Formula, Symmetry, System, Theory, Remark, E_surf [J/m²]
Sr3EuRhO6(11-20), R-3c, 2 Sr termination above 2 O, r2SCAN meta-GGA, -, 0.96
rock-salt MnN(210), -, -, r2SCAN meta-GGA, -, 1.49
CsCdTlCl6(11-20), P312, 13.6 Å slab, HSE06 hybrid DFT, -, 0.10
Sr2RuNbO6(100), I4/m, -, r2SCAN meta-GGA, -, 1.39
AcAl2(103), Imma, -, r2SCAN meta-GGA, -, 0.88
Bi3Pd3O11(100), Pn-3, -, r2SCAN meta-GGA, -, 1.11
LaPdSb2(001), P4/nmm, -, r2SCAN+rVV10, -, 1.08
Th2Pd2In, P4/mbm, "(100) surface, ending in half a plane of In over Pd", r2SCAN meta-GGA, -, 1.36
K2HgGeTe4(312), I-42m, -, r2SCAN meta-GGA, -, 0.27
magnesiochromite (MgCr2O4), -, (331)-oriented surface, r2SCAN+U, -, 2.29
ScRuIr5SnB(101), Imm2, -, r2SCAN meta-GGA, -, 2.25
Na2Li2B2O5, Cmcm, "(001) surface, ending in half a plane of NaO over B", r2SCAN meta-GGA, -, 0.82
Mo3GeSi5, Imm2, "(010) surface, 4.8 Å film", HSE06 hybrid DFT, doubtful: it includes the strain energy of another functional's geometry, 3.04
ordered PbS0.25Te0.75(100), C2/m, 7.3 Å slab, DFT-LDA, -, 0.72
Ga3AlSbAs3, P3m1, (10-10) surface, r2SCAN+rVV10, -, 0.69
Ta2Co(310), I4/mcm, NM calculation, r2SCAN meta-GGA, -, 3.03